First-principles data

SrCuSn4 (P21/m) by r2SCAN => shortest Cu–Sn distance 2.68 Å, Sn–Sn nearest-neighbor distance 3.10 Å, shortest Sr–Sn distance 3.43 Å